Computed values

We ran DFT (r2SCAN) on In4Ti8BN3 in P-3m1 and found that its shear modulus is 89.5 GPa, its modulus of elasticity is 220 GPa, its Poisson coefficient is 0.23, its ρ_calc is 6.27 g/cm^3, its bulk modulus is 137 GPa and its universal anisotropy is 0.01.
We ran DFT (r2SCAN) on Rb3Cs2IO6 in C2/m and found that its shear modulus is 17.7 GPa, its modulus of elasticity is 46.1 GPa, its Poisson coefficient is 0.30, its ρ_calc is 4.99 g/cm^3, its bulk modulus is 38.4 GPa and its universal anisotropy is 1.2.
We ran DFT (r2SCAN) on ZrSc5N6 in C2/m and found that its shear modulus is 173 GPa, its modulus of elasticity is 412 GPa, its Poisson coefficient is 0.19, its ρ_calc is 4.83 g/cm^3, its bulk modulus is 222 GPa and its universal anisotropy is 0.01.
When Mn2NiHgO6 in R-3 is calculated with r²SCAN+U, the shear modulus is 43 GPa and the modulus of elasticity is 119 GPa.
We ran DFT (r2SCAN) on cementite-type Fe3B and found that its shear modulus is 107 GPa, its modulus of elasticity is 275 GPa, its Poisson coefficient is 0.29, its ρ_calc is 7.45 g/cm^3, its bulk modulus is 213 GPa and its universal anisotropy is 0.32. When Fe3B (phase not stated) is measured, the density is 7.383 g/cm³ (X-ray). When Fe3B (amorphous) is measured, the Young's modulus is 175.5 GPa (293 K) and the Poisson's ratio is 0.32 (293 K).
When AlB2-type TbB2 is calculated with DFT (r2SCAN), the shear modulus is 153 GPa, the modulus of elasticity is 352 GPa, the Poisson coefficient is 0.15, the ρ_calc is 8.13 g/cm^3, the bulk modulus is 168 GPa and the universal anisotropy is 0.05. In the lab, it shows a density of 8.34 g/cm³ (AlB2 type, calculated from lattice constants).
When ZrK2TeO6 in Fm-3m is calculated with DFT (r2SCAN), the shear modulus is 115 GPa, the modulus of elasticity is 281 GPa, the Poisson coefficient is 0.22, the ρ_calc is 5.02 g/cm^3, the bulk modulus is 169 GPa and the universal anisotropy is 0.25.
When Al4InAg3Ba2 in P-4m2 is calculated with DFT (r2SCAN), the shear modulus is 26.9 GPa, the modulus of elasticity is 69.3 GPa, the Poisson coefficient is 0.29, the ρ_calc is 5.62 g/cm^3, the bulk modulus is 54.9 GPa and the universal anisotropy is 0.80.
We ran DFT (r2SCAN) on Nb2Ba2O7 in Cmc2_1 and found that its shear modulus is 46.8 GPa, its modulus of elasticity is 115 GPa, its Poisson coefficient is 0.23, its ρ_calc is 5.76 g/cm^3, its bulk modulus is 54.0 GPa and its universal anisotropy is 2.7.
When AuRuNb6 in Pm-3 is calculated with DFT (r2SCAN), the shear modulus is 87.6 GPa, the modulus of elasticity is 231 GPa, the Poisson coefficient is 0.32, the ρ_calc is 10.2 g/cm^3, the bulk modulus is 208 GPa and the universal anisotropy is 0.64.
We ran r²SCAN+rVV10 on CdTe in P6_3/m and found that its shear modulus is 6.5 GPa, its modulus of elasticity is 18.2 GPa, its Poisson coefficient is 0.40, its ρ_calc is 4.70 g/cm^3, its bulk modulus is 29.7 GPa and its universal anisotropy is 0.24. Experimentally, CdTe (F-43m) has a shear modulus of 14.2 GPa, a Young's modulus of 38.4 GPa and a bulk modulus of 43.7 GPa. Experimentally, CdTe (cubic, F-43m) has a density of 5.85 g/cm³. Experimentally, CdTe (zincblende, F-43m) has a Poisson's ratio of 0.41.
We ran DFT (r2SCAN) on TlAg7P8O28 in P1 and found that its shear modulus is 30 GPa and its modulus of elasticity is 81 GPa.